Compound  Space group  Case  Method  Remark  Directional harmonic mean hole mass ⟨1/m_h*⟩⁻¹ [m_0]
C₇H₃F₂As  No. 11  -  HSE12s  doubtful  2.976
W₃Te₄S₂  No. 1  -  rev-vdW-DF2  -  1.203
B₇NAs₆  No. 119  -  GFN1-xTB (tight binding)  -  0.253
PdS2Br6  P-1  on the lattice of PdSe2Br6  r2SCAN+D3(BJ)  doubtful  1.706